Within GAM, In5N4Sb [R3m] is found to have a unit-cell volume (hexagonal axes, 30 atoms) of 593.4 Å³.

Within EAM (force field), FeNiCu2 [P4mm] is found to have a unit cell volume of 46.55 Å³ and a number of atoms in the cell of 4.

Within HSE06+D3(BJ), C8H12Se4 [P-1] is found to have a unit-cell volume (24 atoms) of 286.6 Å³ and a volume per atom of 11.94 Å³.

calcite-type gallium borate was studied in r²SCAN+rVV10, where its unit-cell volume (hexagonal axes, 30 atoms) equals 255.9 Å³.

Within PET-OMat-S (machine-learned potential), Zr4CoNi3Si4 [Pm] is found to have a volume of the unit cell (Z = 1) of 179.8 Å³.

Within MACE-MPA-0 (machine-learned potential), ordered Mg0.25Cd0.25Zn0.5Te [P-4m2] is found to have a unit-cell volume of 261.5 Å³, a number of atoms in the cell of 8 and a volume per atom of 32.68 Å³.

SiS2 (silicon disulfide) [P42/nmc] was studied in r²SCAN+D3(BJ), where its cell volume V (6 atoms) equals 124.2 Å³ and its volume per atom equals 20.70 Å³.

MgZnO2 [Pmma] was studied in MACE-MPA-0 (machine-learned potential), where its unit cell volume equals 158.5 Å³ and its number of formula units Z equals 4.

MgCd3Zn3Se7 [R3m] was studied in GGA-PBEsol, where its conventional cell volume (hexagonal axes) equals 1059 Å³, its number of formula units Z equals 3 and its volume per atom equals 25.22 Å³.

double perovskite Pb2MgTeO6 [R-3] was studied in r2SCAN meta-GGA, where its volume of the conventional unit cell (hexagonal axes) equals 383.4 Å³ and its number of atoms in the cell equals 30.

ordered Ge0.75Si0.25 [R3m] was studied in SevenNet-0 (machine-learned potential), where its cell volume (hexagonal axes) equals 271.7 Å³ and its number of atoms in the cell equals 12.

Within r²SCAN+rVV10, YRhGaSb3 [I4/mmm] is found to have a unit-cell volume of 551.5 Å³ and a number of formula units Z of 4.

Within GGA-PBE, ScGaN2 [P3m1] is found to have a cell volume (4 atoms) of 52.91 Å³.

Within SevenNet-l3i5 (machine-learned potential), CuGaAl2 [Cmcm] is found to have a cell volume V (16 atoms) of 257.4 Å³ and a volume per atom of 16.08 Å³.

Within GGA-PBE, rock-salt neodymium monosulfide is found to have a cell volume of 193.4 Å³ and a number of atoms in the cell of 8.

MgAgAs-type ErPdSb was studied in rev-vdW-DF2, where its unit-cell volume (Z = 4) equals 277.0 Å³ and its volume per atom equals 23.08 Å³.

Within GGA-PBEsol, MgTiH6 [R-3] is found to have a cell volume V (hexagonal axes, Z = 3) of 193.9 Å³.

ScNb2O6 [P-1] was studied in MACE-MPA-0 (machine-learned potential), where its cell volume V (Z = 2) equals 221.7 Å³ and its volume per atom equals 12.31 Å³.

Within GGA-PBEsol, Rb2CuAgHfTe4 [C222] is found to have a unit cell volume (18 atoms) of 574.6 Å³.

Ca2Zn6Sn3 [P-62m] was studied in r2SCAN meta-GGA, where its conventional cell volume (Z = 1) equals 238.1 Å³.

Within r2SCAN meta-GGA, RbPbBi [C2221] is found to have a volume of the unit cell of 977.3 Å³, a number of atoms in the cell of 24 and a volume per atom of 40.72 Å³.

Within SevenNet-l3i5 (machine-learned potential), ordered HgSe0.2Te0.8 [I-4m2] is found to have a volume of the conventional unit cell of 713.7 Å³ and a number of atoms in the cell of 20.

ordered Rb0.5Na0.5Ag2AuS2 [C2/m] was studied in BLYP, where its conventional cell volume equals 709.0 Å³, its number of atoms in the cell equals 24 and its volume per atom equals 29.54 Å³.

Within rigid-ion Morse (force field), rhombohedral alite (tricalcium silicate) is found to have a unit cell volume (hexagonal axes, 81 atoms) of 1132 Å³.

Ta4Mo3 [I4/mmm] was studied in EAM (force field), where its unit cell volume equals 236.7 Å³ and its number of formula units Z equals 2.

LiMgSc8Cd2Zn4 [P2/m] was studied in MACE-MPA-0 (machine-learned potential), where its unit cell volume (16 atoms) equals 324.5 Å³.

Ca2SnGeSe4 [P2/m] was studied in DFT-LDA, where its unit cell volume equals 195.8 Å³, its number of formula units Z equals 1 and its volume per atom equals 24.47 Å³.

Within rSCAN, BAlAsSb [R3m] is found to have a unit cell volume (hexagonal axes, Z = 3) of 254.8 Å³.

Within r²SCAN+rVV10, TlAg2AsS4 [I-42m] is found to have a unit cell volume (Z = 2) of 369.0 Å³.

Within HSE12, LaAgZn2 [Fm-3m] is found to have a unit cell volume (16 atoms) of 338.6 Å³.

Within r²SCAN+SOC, Hf2Ti2C3 [I4/mmm] is found to have a conventional cell volume (14 atoms) of 181.7 Å³.

Within GGA-PBE, alpha-Ti [P63/mmc] is found to have a unit cell volume (2 atoms) of 34.82 Å³.